{"formula": "InGaBi2", "sg": "P-4m2", "xc": "LDA", "volume of the conventional unit cell [Å³]": 133.4, "number of formula units Z": 1}